Computed values

Crystal; Space group; Case; Functional; Result
MgZn2S3; Cmc21; -; HSE06 hybrid DFT; calculated least direct gap 3.84 eV
Rh₃PdZn₄; P4/mmm; -; r2SCAN meta-GGA; "states at the Fermi level per eV per atom of its element (Rh 4d) 0.65; states at the Fermi level per eV per atom of its element (Pd 4d) 0.14; states at the Fermi level per eV per atom of its element (Zn 3d) 0.016"
Rb₃TlO₃; P2₁/c; -; HSE06 hybrid DFT; calculated band gap 2.84 eV
ordered Ga₀.₅Al₀.₅N; P4/mmm; +1% biaxial strain parallel to (100); HSE06 hybrid DFT; calculated band gap 2.40 eV
C₆H₉N₂O₅P; Cc; -; r2SCAN+SOC; "valence spin splitting 0.00 meV; conduction spin splitting 0.00 meV"
K₂Sn₂S₅; C2/c; p-type carriers; r2SCAN+SOC; "Seebeck coefficient at 600 K (doping 1e+18 per cm³) 685 μV/K; Seebeck coefficient at 600 K (doping 1e+19 per cm³) 487 μV/K; Seebeck coefficient at 600 K (doping 1e+20 per cm³) 291 μV/K; Seebeck coefficient at 600 K (doping 1e+21 per cm³) 117 μV/K"
Fe₂Cr₃O₁₂; Pbcn; -; r2SCAN+U; formation energy -1.62 eV/atom
V₂MoAl; Ama2; -; r2SCAN meta-GGA; calculated band gap 0.00 eV